Calculated properties

compound  symmetry  theory  remark  result
CuPd₂O₃  Cccm, #66  r²SCAN+U  -  unit cell volume (Z = 4) 285.4 Å³
CuSc₃As₂Te₂  P-4m2, #115  SevenNet-l3i5 (machine-learned potential)  -  unit cell volume 239.0 Å³; number of atoms in the cell 8
ScAgC  P4/mmm, #123  r2SCAN  -  unit cell volume 1095 Å³; number of atoms in the cell 75
Li₅AuO₂Te  P4/mmm, #123  r2SCAN  -  unit cell volume (Z = 1) 136.0 Å³
CuCo₃  R-3m, #166  PBE  -  unit cell volume (hexagonal axes) 133.7 Å³; number of formula units Z 3
Sr₂PbSnO₆  P2₁/c, #14  r²SCAN+rVV10  -  unit cell volume 277.4 Å³; number of formula units Z 2; volume per atom 13.87 Å³
TiAgAl₃  P3m1, #156  r2SCAN  -  unit cell volume (5 atoms) 90.20 Å³
Sc5MgIr6  Immm  r2SCAN  -  unit cell volume 389.8 Å³; number of formula units Z 2
KInTe2  I4/mcm  PET-OMAD-S (machine-learned potential)  -  unit cell volume 532.2 Å³; number of atoms in the cell 16
Ca2Ni3CuGe4  P-4m2  r2SCAN  -  unit cell volume 163.5 Å³; number of formula units Z 1
SrMg2La  Fm-3m  PET-OMat-S (machine-learned potential)  -  unit cell volume 539.0 Å³; number of formula units Z 4; volume per atom 33.69 Å³
Pb₂Cd₆Se₇S  Cm, #8  PBEsol  -  unit cell volume 750.9 Å³; number of formula units Z 2
Sr₂Zn₃Al  P-6m2, #187  r2SCAN  -  unit cell volume 152.5 Å³; number of atoms in the cell 6; volume per atom 25.41 Å³
Na₃SCl  R3c, #161  r²SCAN+rVV10  -  unit cell volume (hexagonal axes) 754.2 Å³; number of formula units Z 6
Pb2ZnS3  Immm  LDA  -  unit cell volume 257.8 Å³; number of formula units Z 2
1T-hafnium(IV) sulfide  -  vdW-DF-C09  -  unit cell volume (Z = 1) 64.32 Å³; volume per atom 21.44 Å³
Ac2NiPdO6  R-3  r²SCAN+U  -  unit cell volume (hexagonal axes) 383.4 Å³; number of formula units Z 3
TlCr₃O₈  C2/m, #12  r2SCAN  -  unit cell volume 364.8 Å³; number of formula units Z 2
Na₆MgO₄  P6₃mc, #186  r2SCAN  -  unit cell volume 287.3 Å³; number of formula units Z 2
In5GaAs2Sb4  C2  r2SCAN  -  unit cell volume 762.4 Å³; number of atoms in the cell 24
Mg₃Pd₄Sn₂  P-3m1, #164  r²SCAN-L  -  unit cell volume (9 atoms) 155.8 Å³
double perovskite bismuth nickel manganese oxide  P2₁/c, #14  r²SCAN+U  -  unit cell volume 232.0 Å³; number of atoms in the cell 20; volume per atom 11.60 Å³
CoB₂O₄ (cobalt metaborate)  C2/c, #15  HSE06  not the ground state  unit cell volume (Z = 4) 221.2 Å³
HfSnSe2Te2  C2/m  HSE06+D3(BJ)  -  unit cell volume 323.7 Å³; number of atoms in the cell 12; volume per atom 26.98 Å³
Pb₄BiSbBr₂  Cmmm, #65  SevenNet-l3i5 (machine-learned potential)  -  unit cell volume (16 atoms) 547.7 Å³; volume per atom 34.23 Å³
TiGa3  I4/mmm  r2SCAN  -  unit cell volume 245.8 Å³; number of atoms in the cell 16
Y₅BiP₆  C2/m, #12  r2SCAN  -  unit cell volume 561.4 Å³; number of formula units Z 2
Se (elemental selenium)  P3₁21, #152  r²SCAN+D4  doubtful: it relaxed to a cell whose proportions differ from the given one's by over 8%  unit cell volume (3 atoms) 81.96 Å³
CoRh₃Ag₂Cu₂  P1, #1  MACE-MPA-0 (machine-learned potential)  -  unit cell volume 114.4 Å³; number of formula units Z 1; volume per atom 14.30 Å³
Hf₂Au  I4/mmm, #139  PBEsol  -  unit cell volume 118.7 Å³; number of formula units Z 2
In₂SbAs  P-4m2, #115  PBE  -  unit cell volume 130.7 Å³; number of formula units Z 1
NbW₂RuC₄  Cmm2, #35  LDA  -  unit cell volume 163.6 Å³; number of atoms in the cell 16; volume per atom 10.23 Å³